1. Zn5In (C2/m): r²SCAN R(450 nm) 80 %, R(550 nm) 76 %, R(633 nm) 75 %, R(650 nm) 74 %
2. orthorhombic Sc5IrBi2 (Pnma, No. 62): r²SCAN electronic density of states N(EF) with SO coupling 0.64 per eV per atom
3. rhombohedral Ge3Si11 (R3m, No. 160), +1.6% uniaxial deformation along [1-100]: Tersoff (force field) (remark: without LO-TO splitting) highest Γ-point phonon frequency 519 cm⁻¹
4. triclinic C5H10N2S5 (P-1, No. 2): r2SCAN+rVV10 C 2p electron count per atom (filled states) 2.7, DOS-weighted average of E − E_VBM over occupied C 2p states -5.44 eV, H 1s electron count per atom (filled states) 0.6, DOS-weighted average of E − E_VBM over occupied H 1s states -5.82 eV, N 2p electron count per atom (filled states) 3.4, DOS-weighted average of E − E_VBM over occupied N 2p states -5.79 eV
5. tetragonal TaPd (P4/nmm, No. 129), (001) biaxial strain, ε = +3%: EAM (force field) (remark: without LO-TO splitting) highest Γ-point phonon frequency 159 cm⁻¹
6. monoclinic ZrO2 (P21/c), N on O's site next to a vacancy of O: r²SCAN (remark: the host may rearrange around N_O–v_O(+7); N_O–v_O(+7) may not be converged) Eb (isolated defects minus complex) for (N_O–V_O)^{7+} from N_O^{5+} + V_O^{2+} -0.92 eV
7. rhombohedral LuPt2Cu3 (R3m, No. 160): r²SCAN real part ε1 of the complex permittivity for 633 nm light -5.3, imaginary part of the relative permittivity at 633 nm 24
8. SnAsTe3 (P21/m): r2SCAN+rVV10 electronic density of states N(EF) with SO coupling 0.39 per eV per atom
9. orthorhombic Y4CrOS6 (Pmn21, No. 31): r²SCAN magnetization M 0.00 μ_B/atom
10. orthorhombic Pd7AuGe (Imm2, No. 44): r²SCAN ρλ product 9.8 10⁻¹⁶ Ω m², ρλ along the best axis 9.5 10⁻¹⁶ Ω m², resistivity–mean free path product along the least favorable axis 10.2 10⁻¹⁶ Ω m², spin polarization P of the electric current (P < 0 for minority spin) 0.00 %
11. Hf19Os25Ga11 (I4): r²SCAN formation energy ΔEcp relative to the most competing phases 6 meV atom⁻¹, atomization energy per atom 7.06 eV/atom
12. trigonal ordered Mg0.5Hg0.5S (P3m1, No. 156): PET-MAD-S 1.6 (machine-learned potential) average volume per atom 24.4 A^3/atom
13. orthorhombic Y6GaSe4 (Cmcm, No. 63): r2SCAN+rVV10 magnetization M 0.12 μ_B/atom
14. monoclinic Ba4PIBr2 (P2/m, No. 10): r2SCAN+rVV10 electronic density of states N(EF) with SO coupling 0.41 per eV per atom
15. Ti6IrBi (Pm-3), at 1.5 GPa: vdW-DF-cx average volume per atom 16.4 A^3/atom
16. tetragonal BaSc2Sn3 (I4/mmm, No. 139): r²SCAN (remark: the magnetic order is undecided) maximum on-site magnetic moment 0.31 μ_B, μ0M 0.00 T, magnitude of the spin polarization at the Fermi level 0.00 %, energy advantage of parallel spin alignment over the best alternative arrangement -2 meV per magnetic atom
17. bixbyite In2O3, zirconium–carbon defect pair (ZrIn–CO): HSE06 (remark: C_O–Zr_In(+7) may not be converged) μ_spin(q = +7) 0 μ_B
18. P-3m1 CaMg2N2(0001) on P63/mmc BN(0001): r2SCAN+rVV10 with HSE06 band edges barrier height for holes going from CaMg2N2 to BN 3.85 eV, barrier height for electrons going from BN to CaMg2N2 1.64 eV
19. tetragonal Na5Pr4Si4O16F (I-4, No. 82), silicon vacancy (VSi), at the chemical potential limit most favorable to the defect: r2SCAN with HSE06 band edges E_f(q = -2, EF = E_VBM) 9.55 eV, E_f(q = -3, EF = E_VBM) 13.03 eV, E_f(q = -4, EF = E_VBM) 16.23 eV
20. tetragonal Ba2CaIn3Sn4 (P-4m2, No. 115): r²SCAN magnitude of the Ca quadrupole coupling constant 1.29 MHz, highest nuclear quadrupole resonance frequency of calcium 0.277 MHz
21. non-crystalline 91ZrO2–9HfO2 (mol%): r2SCAN+rVV10 (remark: a learned potential made the glass) site-averaged Hf Born charge 5.16 e, site-averaged O Born charge -2.61 e, site-averaged Zr Born charge 5.22 e
22. monoclinic Sr2GdMoO6 (P21/c, No. 14): HSE06 theoretical lowest direct bandgap 1.65 eV
23. rhombohedral CaMnIn4O8 (R3m, No. 160): r2SCAN+U single-crystal elastic constant C11 219 GPa, single-crystal elastic constant C12 116 GPa, single-crystal elastic constant C13 101 GPa, single-crystal elastic constant C33 205 GPa, single-crystal elastic constant C44 33.7 GPa, single-crystal elastic constant C14 16.3 GPa
24. rhombohedral RaSrBr4 (R-3m, No. 166): r²SCAN direction-averaged optical dielectric constant 3.050, mean long-wavelength refractive index 1.746, optical anisotropy Δn (ne − no) 0.001